We ran HSE06 on SrTi$_2$N$_2$Br$_4$ (P2$_1$/m, no. 11) and found that its theoretical direct band gap is 1.48 eV.